r²SCAN+rVV10 gives AgBaS3Y (space group No. 11) (remark: without LO-TO splitting) a highest-frequency Γ mode without LO–TO splitting of 290 cm-1.
GFN1-xTB (tight binding) gives CGeSi10 (space group No. 156) (remark: without LO-TO splitting) a highest-frequency Γ mode without LO–TO splitting of 642 cm-1.